Computed values

Within r2SCAN meta-GGA, Sc2Rh3In in P-3m1 is found to have a bulk resistivity at room temperature of 18 μΩ cm.
AlSb₃Ti₂ in P-4m2 was studied in r2SCAN meta-GGA, where its bulk resistivity at room temperature equals 37 μΩ cm.
AlPt₅ in P4/mmm was studied in DFT (PBEsol), where its bulk resistivity at room temperature equals 15 μΩ cm.
SrLaAgSi3 in Fmmm was studied in r2SCAN meta-GGA, where its bulk resistivity at room temperature equals 78 μΩ cm.
CuPdSi₂Y in I-4m2 was studied in r2SCAN meta-GGA, where its bulk resistivity at room temperature equals 11 μΩ cm.
Experiment gives Au (Fm-3m) a resistivity of 2.2 μΩ cm (bulk value). Au in Fm-3m was studied in DFT (PBEsol), where its bulk resistivity at room temperature equals 2 μΩ cm.
Within r2SCAN meta-GGA, C₂NiSm in Amm2 is found to have a bulk resistivity at room temperature of 65 μΩ cm.
AlMg₄Sc₃ in Immm was studied in r2SCAN meta-GGA, where its bulk resistivity at room temperature equals 28 μΩ cm.
In₂NiY in Cmcm was studied in r2SCAN meta-GGA, where its bulk resistivity at room temperature equals 23 μΩ cm.
BaLiCu2 in R3m was studied in r2SCAN meta-GGA, where its bulk resistivity at room temperature equals 65 μΩ cm.
Within PBEsol + spin-orbit coupling, ScTe₂ in Immm is found to have a bulk resistivity at room temperature of 35 μΩ cm.
P₂Zr in Pnma was studied in r2SCAN meta-GGA, where its bulk resistivity at room temperature equals 40 μΩ cm.
EuGe₂Zn₂ in P4/nmm was studied in DFT (PBEsol), where its bulk resistivity at room temperature equals 26 μΩ cm.
Within PBEsol + spin-orbit coupling, CHf₂Sn MAX phase in P6₃/mmc is found to have a bulk resistivity at room temperature of 16 μΩ cm.
AsTeTi in Immm was studied in r2SCAN meta-GGA, where its bulk resistivity at room temperature equals 51 μΩ cm.
Ba4RhAgZn2 in P-6m2 was studied in r2SCAN meta-GGA, where its bulk resistivity at room temperature equals 61 μΩ cm.